r2SCAN predicts that Sc2WO6 (space group P42/mnm) has a slope of ω(P) for the highest-energy phonon of 4.7 cm-1/GPa, a mode gamma of the highest-energy phonon of 1.09, a lowest mode Grüneisen parameter γi, excluding modes below 50 cm-1 of -6.4 and a bulk modulus of 199 GPa.

r²SCAN+rVV10 predicts that antifluorite Rh₂P(111)/rhombohedral Ba₃Nb₂O₈(0001) (remark: this method failed a lab check: work of separation) has a work per unit area to separate the interface into two free surfaces of 0.647 J m⁻².

vdW-DF-cx predicts that KAg₂SbS₃ (space group P-1) has a computed minimum direct energy gap of 1.55 eV.

r²SCAN+U+rVV10 predicts that Fr₂MnBr₅ (space group I4mm) has a mean local plus induced spin moment per Mn atom of 4 μB.

r2SCAN gives Ca₃AuIn₂ (space group P4/mmm) a density of states at the Fermi level of 0.55 per eV per atom.

PBEsol predicts that LaLu3O6 (space group Pmn21) (-1% biaxial strain in the (100) plane) has a total (electronic + ionic) dielectric constant of 25.2.

r²SCAN with HSE06 band edges gives the Bi_Dy defect in DyBi₂O₄I (space group P4/mmm) (in the growth that favours it most) (remark: further charges may be stable) a formation energy at the VBM for charge state +2 of -0.19 eV, a formation energy at the VBM for charge state +1 of -0.08 eV and a formation energy at the VBM for charge state 0 of 0.08 eV.

r²SCAN+rVV10 gives K₂Ag₃Br₈ (space group C2/m) a largest sphere-integrated spin magnetisation of 0.17 μB.

r2SCAN predicts that InAsS₃ (space group Immm) has an electron effective mass m* of 0.73 m₀.

r²SCAN+rVV10 gives CsHgAsCl₆ (space group P312) an energy separation between the two highest valence bands of 0.35 eV.

HSE06 predicts that Na₆OSe₂ (space group P-3m1) has a computed minimum direct energy gap of 2.54 eV and a computed band gap with SOC of 2.45 eV.

r2SCAN predicts that Sm₂SiO₄Te (space group P2₁/c) has an electric field gradient (EFG) Vzz at silicon nuclei of -1.59 ×10²¹ V/m², an EFG asymmetry (Si) of 0.61, an electric field gradient (EFG) Vzz at tellurium nuclei of 6.38 ×10²¹ V/m² and an EFG asymmetry (Te) of 0.71.

r2SCAN predicts that Ir₃GeB (space group P2₁/m) has an atomic volume of 13.1 Å³/atom.

r2SCAN predicts that Mg₃Be₂(CN₂)₅ (space group C2/m) has a ΔEf of -0.58 eV atom⁻¹.

rev-vdW-DF2 predicts that h-boron nitride (+1% uniaxial strain along [11-20]) has a lowest optical phonon frequency at Γ (imaginary shown as negative) of 48.81 cm-1 and a 300 K lattice thermal conductivity (LTC) transverse to the c axis of 403.4 W m-1 K-1. In experiments on unstrained BN (h-BN, P63/mmc), the thermal conductivity is 602 W/(m K) (in the basal plane, 298 K, trilayer, uncertainty 247).

r²SCAN+rVV10 gives CsNa2Tl3Cl6 (space group C2/m) a ΔE_hull of 61 meV atom⁻¹, an atomization energy per atom of 3.15 eV atom⁻¹, a crystallographic density Dx of 4.65 g/cm³ and a formation energy per atom including spin-orbit coupling of -1.610 eV atom⁻¹.

r²SCAN+U shifted to the HSE06 gap predicts that Fe4O(PO4)2 (space group P21/c) has a long-wavelength refractive index of 1.80, an ε_inf of 3.23, an index of refraction n for 589 nm light of 1.83, a birefringence in the long-wavelength limit of 0.004, a Δn(589 nm) of 0.005 and a constringence of 40.

r2SCAN gives SrAgSi₂ (space group Cmcm) a 44 component of the elastic stiffness tensor in Voigt notation of 58.4 GPa, a 55 component of the elastic stiffness tensor in Voigt notation of 39.3 GPa and a 66 component of the elastic stiffness tensor in Voigt notation of 55.5 GPa.

r2SCAN gives Ge substituting for As (5-fold site) in Sr2Pd4PAs3 (space group P-4m2) (1 in 12) a near-Fermi-level density of states (DOS, window half-width ≈ 0.4 eV) of 0.468 states/eV per atom.

r2SCAN gives Gd₂NbO₅ (space group C2/m) a crystallographic density Dx of 7.20 g/cm³, a decomposition energy ΔEd (compound minus competing phases) of 6 meV atom⁻¹ and an atomization energy per atom of 7.03 eV atom⁻¹.

r2SCAN predicts that V₂Ir₅Pd (space group Amm2) has an unscreened Drude ħω_p of 3.91 eV, a smallest eigenvalue of the unscreened plasma frequency tensor of 3.76 eV, a total solar absorptance of an opaque surface of 34 %, a VLT (10 nm film) of 7 %, a spectral width of the hyperbolic regime of 0.00 eV and an interband ε2 averaged over 800–2500 nm of 55.

r2SCAN gives SrScO2 (space group P21/m) a ΔEf of -3.10 eV atom⁻¹.

r2SCAN gives CsGaCl₃ (space group P-1) a band gap Eg neglecting spin-orbit coupling (r2SCAN) of 4.34 eV.

r²SCAN+rVV10 gives Ba₄GeSI₂ (space group P2/m) a real part ε1 of the complex permittivity for 633 nm light of 5.5 and an optical dielectric constant (imaginary part, 633 nm) of 3.3.

r2SCAN gives SrFeOS (space group P2₁/m) a mean net atomic charge of Sr from Bader analysis of 1.52 e, a mean net atomic charge of Fe from Bader analysis of 1.26 e, a mean net atomic charge of O from Bader analysis of -1.37 e and a mean net atomic charge of S from Bader analysis of -1.41 e.

r²SCAN+U predicts that Mg₆CrO₈ (space group Fm-3m) has a ΔE_hull of 26 meV atom⁻¹ and a crystallographic density Dx of 3.68 g/cm³.

r²SCAN+rVV10 predicts that plumbous oxide (space group Cmcm) has an electron effective mass along a of 0.27 m₀, an electron mass parallel to the c-axis of 0.44 m₀ and a me* along b of 0.84 m₀.

r2SCAN gives MgZr₂TiN (space group P4/mmm) a density of states at the Fermi level of 0.50 per eV per atom.

r²SCAN with HSE06 band edges predicts that the Hᵢ defect in AgCu₂PS₄ (space group Pmn2₁) has a (+/-) charge transition level above the VBM of 1.00 eV and a (+/-) charge transition level below the CBM of 1.42 eV.

LDA predicts that tetragonal silicon(IV) sulfide (space group I-42d) has a computed band gap of 2.98 eV.

HSE06 gives the Sm_Ba defect in Ba₃P₆O₆N₈ (space group P-3) (site 1a at 0 0 0) (remark: 4f levels left out) a (+/-) charge transition level above the VBM of 3.45 eV, a (+/-) charge transition level below the CBM of 2.57 eV, a (-/3-) charge transition level above the VBM of 3.95 eV and a (-/3-) charge transition level below the CBM of 2.08 eV.

r²SCAN with HSE06 band edges gives the Cl_O defect in potassium metatitanate (space group Cmcm) (site 4c at 0 0.84 0.25, in the growth that favours it most) a formation energy at the VBM for charge state 0 of 2.19 eV and a formation energy at the VBM for charge state -1 of 7.29 eV.